Computed values

formula	space group	case	theory	remark	result
tetragonal Y3Au2Ga	P4/mmm	+1.5% [100] uniaxial strain, lateral dimensions fixed	r²SCAN	-	density of states N(E) averaged over approximately EF ± 0.2 eV 0.529 states/eV per atom; strain energy 2.107 meV/atom; σ (uniaxial, tension positive) 1.716 GPa
rhombohedral MnIn2SnO6	R3	(10-10)-plane biaxial strain: +3%, cell clamped out of plane	r²SCAN	doubtful: the gap is so narrow that the bands may be crossed or inverted	calculated energy band gap 0.06 eV
D03 Ta3W	Fm-3m	W 4f7/2	HSE	-	binding energy relative to the Fermi level 30.19 eV
orthorhombic Ti6Mn5In	Immm	-	r²SCAN	-	titanium 3d occupation number per atom 2.9; EF-referenced center of mass of the occupied Ti 3d partial DOS -1.67 eV; manganese 3d occupation number per atom 5.8; EF-referenced center of mass of the occupied Mn 3d partial DOS -2.24 eV; indium 5s occupation number per atom 1.3; EF-referenced center of mass of the occupied In 5s partial DOS -6.41 eV
rhombohedral MgPSe3(0001) on hexagonal MoSe2(0001)	-	-	r2SCAN+rVV10 with HSE06 band edges	-	ΔEv (MgPSe3 relative to MoSe2) -1.36 eV; ΔEc (MgPSe3 relative to MoSe2) 0.245 eV
triclinic Hf3Zr3Mo4N6S8Br4F2	P1	-	r²SCAN	-	ρ 5.39 g/cm3; energy above the convex hull of competing phases 28 meV/atom; cohesive energy per atom 5.63 eV atom⁻¹
tetragonal Mg4ZrAu5	P4/mmm	-	r²SCAN	-	mean atomic volume 18.0 A^3/atom
SrPbMgH6	P3m1	+3.6% shear strain between [0001] and [1-100]	SCAN0	-	calculated energy band gap 2.96 eV